Simulation summary

Pb3H4Br2 (P-3m1) was studied in PBEsol, where its unit cell volume (9 atoms) equals 190.3 Å³.
YAgCuSi$_2$ (I-4m2) was studied in r2SCAN-L, where its unit cell volume (10 atoms) equals 171.3 Å³.
Within r2SCANh, NaCa7W8O31F (P1) is found to have a volume of the conventional unit cell (Z = 1) of 620.6 Å³ and a volume per atom of 12.93 Å³.
CrF5 (C2/c) was studied in r2SCAN+U+rVV10, where its conventional cell volume equals 289.9 Å³ and its number of atoms in the cell equals 24.
Within optB88-vdW, W3HfSe6Te2 (P-6m2) is found to have a cell volume (12 atoms) of 285.1 Å³ and a volume per atom of 23.76 Å³.
Within r2SCAN, Y2Co3Si6 (P-3m1) is found to have a volume of the conventional unit cell of 165.6 Å³ and a number of atoms in the cell of 11.
In2AlGaNSb3 (Pmm2) was studied in r2SCAN, where its unit cell volume (Z = 1) equals 211.2 Å³.
Within B3LYP, wulfenite (PbMoO4) (I41/a) is found to have a unit cell volume of 376.7 Å³, a number of formula units Z of 4 and a volume per atom of 15.70 Å³.
Sc2Sb (P4/nmm) was studied in r2SCAN, where its conventional cell volume equals 139.4 Å³, its number of atoms in the cell equals 6 and its volume per atom equals 23.24 Å³.
Within r2SCANh, LiTaO$_3$ (lithium tantalate) (R-3c) is found to have a unit-cell volume (hexagonal axes) of 315.9 Å³ and a number of atoms in the cell of 30.
TaNbNi2Al4 (Cm) was studied in PET-OMat-S (machine-learned potential), where its unit-cell volume equals 236.5 Å³ and its number of formula units Z equals 2.
Within MACE-MPA-0 (machine-learned potential), NbTiO$_4$ (Pmn2$_1$) is found to have a unit cell volume of 138.1 Å³ and a number of formula units Z of 2.
Within r2SCAN+rVV10, TiSnF$_6$ (R-3) is found to have a unit cell volume (hexagonal axes) of 352.8 Å³ and a number of formula units Z of 3.
Sr$_3$AsP (P3m1) was studied in PET-OMAD-S (machine-learned potential), where its unit cell volume equals 153.1 Å³ and its number of atoms in the cell equals 5.
Within HSE06, HgSb$_2$S$_2$Cl$_2$ (C2/m) (remark: doubtful: it relaxed to a cell whose proportions differ from the given one's by over 8%) is found to have a cell volume (14 atoms) of 431.6 Å³ and a volume per atom of 30.83 Å³.
TaTi3C2Si2 (Pmm2) was studied in HISS, where its volume of the conventional unit cell equals 108.9 Å³ and its number of atoms in the cell equals 8.
Within PBE, ordered Ba$_{0.5}$Sr$_{0.5}$Si$_2$ (C222$_1$) is found to have a volume of the unit cell (24 atoms) of 589.1 Å³.
BaAg$_2$Ge$_2$ (I4/mmm) was studied in r2SCAN, where its volume of the unit cell (10 atoms) equals 229.9 Å³.
Within r2SCANh, Li$_4$Mg$_2$GeSe$_2$ (P-3m1) is found to have a cell volume V of 174.4 Å³ and a number of atoms in the cell of 9.
Cu$_3$SiO$_5$ (Pc) was studied in r2SCAN, where its volume of the unit cell (72 atoms) equals 845.3 Å³.
Within PET-OMat-S (machine-learned potential), Nb$_8$Ag (I4/mmm) is found to have a unit cell volume (18 atoms) of 329.3 Å³.
LaAgBiSb (P4/nmm) was studied in PBE, where its conventional cell volume (Z = 2) equals 223.3 Å³ and its volume per atom equals 27.92 Å³.
Within r2SCAN+rVV10, Na$_3$Sr$_4$Al$_5$ (P6$_3$/mmc) is found to have a unit cell volume (Z = 2) of 683.3 Å³.
Within r2SCAN+rVV10, MgScPtZn (F-43m) is found to have a conventional cell volume (16 atoms) of 269.1 Å³.
Within r2SCAN+rVV10, MnNiBe$_2$ (P4/mmm) is found to have a conventional cell volume of 38.40 Å³ and a number of atoms in the cell of 4.
Within MACE-MPA-0 (a learned potential that was trained on PBE), at its own relaxed structure and not DFT's, HoPt$_3$ (Pm-3m) is found to have a volume of the conventional unit cell of 70.20 Å³, a number of atoms in the cell of 4 and a volume per atom of 17.55 Å³.
Within rev-vdW-DF2, Pd$_3$Al$_2$S$_6$ (Im-3m) is found to have a cell volume (Z = 4) of 919.2 Å³ and a volume per atom of 20.89 Å³.
Within r2SCAN, Cs2SnBrClI2 (C2/m) is found to have a unit cell volume of 628.6 Å³ and a number of formula units Z of 2.
Within HSE06, MgPdTeO$_6$ (P312) is found to have a conventional cell volume of 100.6 Å³ and a number of atoms in the cell of 9.
Within mBEEF, WMo$_2$Si$_6$ (C222) is found to have a volume of the unit cell (18 atoms) of 235.4 Å³.
KAg$_3$HfSe$_4$ (P-43m) was studied in GAM, where its cell volume V equals 297.4 Å³ and its number of atoms in the cell equals 9.
ScPb$_2$BiO$_6$ (Amm2) was studied in PBE, where its volume of the unit cell (20 atoms) equals 303.5 Å³.